Calculated properties

MgPt2Al4 (R-3m), wavelength: 800, thickness: 10 | DFT-PBEsol | redness (a*) -7 | CIE 1976 colour parameter b* -7 | chroma in the L*a*b* color space 10 | solar absorptance α$_s$ (flat surface) 37 % | luminous transmittance in daylight (10 nm film) 36 % | width of the energy window where the principal components of Re ε differ in sign 0.00 eV